Simulation summary

When Sb on Te's site in BaGeTeO6 [P-6c2] (in the growth that favours it most) is calculated with r2SCAN with HSE06 band edges (remark: further charges may be stable), the formation energy (EF = Eg/2) is 0.96 eV. When a Si_Al center in ordered Ga0.125Al0.875N [Cm] (4b position, fractional coordinates 0.25, 0.25, 0.5, optimal growth conditions for forming the defect) is calculated with r2SCAN with HSE06 band edges (remark: further charges may be stable), the formation energy (EF = Eg/2) is -0.10 eV.